Computed values

1. ScAl3 (100) [Pm-3m] deposited on Co (10-10) [P63/mmc]: r2SCAN+rVV10 work of separation 3.66 J/m², shortest distance across 2.28 Å, contact potential -0.46 eV
2. Ag (100) [Fm-3m] deposited on Ba4As2O (001) [I4/mmm]: r2SCAN+rVV10 (remark: this method failed a lab check: work of separation) work of separation 0.825 J/m²